Ni3PdSc4 in R-3m, -2% isotropic strain within the (0001) plane by MACE-MPA-0 (machine-learned potential) -> volume 16.2 Å³ per atom
WTiCN in Amm2 by r²SCAN -> volume 10.2 Å³ per atom
Pd2ZnAl3 in P4/mmm by r²SCAN -> absorption of a small sphere in water (400 to 700 nm) 12 μm²/μm³, absorption of a small sphere in water (700 to 1350 nm) 3.3 μm²/μm³
ZrIn3F7 in P1 by r²SCAN and r²SCAN+rVV10 -> electronic permittivity 4.08, ionic permittivity 27.9, refractive index 2.02, birefringence 0.192, reflectance below the gap 0.114, electronic polarisability 23.3 Å³ per formula unit
Bi2Ba3O6 in I4/mmm, holes by HSE06 with spin–orbit coupling -> highest power factor over relaxation time (300 K) 5.7 ×10¹⁰ W/(m K² s), highest power factor over relaxation time (600 K) 11 ×10¹⁰ W/(m K² s), highest power factor over relaxation time (900 K) 15 ×10¹⁰ W/(m K² s)
corundum (aluminum oxide), F(O)-H(i) associate by r²SCAN -> transition level above valence band (+2/0) 4.06 eV, transition level above valence band (0/-2) 6.98 eV
TbPt4In in F-43m, (111) surface, ending in In over Pt by r²SCAN -> work function 4.48 eV
tantalum/gallium phosphide (110) metal-semiconductor junction by r²SCAN with HSE06 band edges (remark: this method failed a lab check: a barrier's change between two contacts on one III–V crystal; this method failed a lab check: a barrier's change between two nitrides or other such compounds on Si or Ge) -> electron barrier 1.45 eV, hole barrier 0.784 eV
Bi4Ni4Zr3 in I-42m by r²SCAN -> r2SCAN gap without the coupling 0.62 eV
PtNi3O6 in R3 by r²SCAN (remark: not the ground state) -> formation energy -0.96 eV per atom
NbZr2Si2 in P4/mbm by r²SCAN -> permittivity at 633 nm (ε1) 2.6, permittivity at 633 nm (ε2) 18
PdMoZr2 in P4/mmm by r²SCAN -> electrons per atom (filled shells, Zr 4d) 2.9, band centre from the Fermi level (filled shells, Zr 4d) -2.02 eV, electrons per atom (filled shells, Mo 4d) 5.5, band centre from the Fermi level (filled shells, Mo 4d) -1.41 eV, electrons per atom (filled shells, Pd 4d) 9.1, band centre from the Fermi level (filled shells, Pd 4d) -3.95 eV
thorium nitride iodide in P4/nmm, Th(i), in the growth limit that most favours this defect by r²SCAN+rVV10 with HSE06 band edges -> formation energy with Fermi level in mid gap 4.18 eV
AlInCu2Ni2Hf2 in P-4m2 by r²SCAN -> formation energy -0.43 eV per atom
FePb2AgSr2O6 in Pnc2 by r²SCAN+U -> density 7.31 g/cm³, energy above competing phases 17 meV/atom
Sn2Au2Pd3 in C2/m by r²SCAN -> states at the Fermi level per eV per atom of its element (Pd 4d) 0.25, states at the Fermi level per eV per atom of its element (Au 5d) 0.096, states at the Fermi level per eV per atom of its element (Sn 5s) 0.12, states at the Fermi level per eV per atom of its element (Sn 5p) 0.41
C20H18N4 in P-1 by r²SCAN+rVV10 -> electrons per atom (filled shells, C 2p) 2.8, band centre from the valence band top (filled shells, C 2p) -5.37 eV, electrons per atom (filled shells, H 1s) 0.7, band centre from the valence band top (filled shells, H 1s) -6.06 eV, electrons per atom (filled shells, N 2p) 3.5, band centre from the valence band top (filled shells, N 2p) -3.94 eV
ScAgGaSn in Pmmm by vdW-DF2 -> density of states within about 0.2 eV of the Fermi level 0.475 states/eV per atom, mean Fermi velocity 6.327 10⁵ m/s, Drude plasma energy (mean over directions) 5.272 eV, resistivity times mean free path, ρλ (mean over directions) 13.40 10⁻¹⁶ Ω m²
L-Mg2NF, vanadium dopant on a magnesium site by r²SCAN with HSE06 band edges -> zero phonon line (hole capture at charge +1) 2.02 eV, relaxation energy (hole capture at charge +1) 1.51 eV, mean phonon energy (hole capture at charge +1) 51 meV, lower bound on the Huang Rhys factor (hole capture at charge +1) 29.5, classical barrier to nonradiative capture (hole capture at charge +1) 0.04 eV
Ta6BaCs2O3Br15 in P-31c by r²SCAN+rVV10 -> magnetisation 0.016 T, spin polarisation at Fermi level -100 %
Li2TeCl6 in P-31m, P-31m ordered phase, 33% dissimilar pairs by r²SCAN+D3(BJ) -> volume 21.1 Å³ per atom
magnesium oxide (001)–rhodium (111) interface by r²SCAN+rVV10 (remark: this method failed a lab check: a work of adhesion's change between two substrates) -> work of separation 1.00 J/m², work of adhesion (at most twice the metal's surface energy) 1.00 J/m², contact angle 129 degrees
TiBi4 in P4/mcc by r²SCAN+rVV10 -> elastic constant (C11) 57.9 GPa, elastic constant (C12) 7.3 GPa, elastic constant (C13) 34.9 GPa, elastic constant (C33) 89.3 GPa, elastic constant (C44) 23.3 GPa, elastic constant (C66) 10.7 GPa
Al2SrGeO6 in C2/c by r²SCAN -> distance to the next valence band 0.22 eV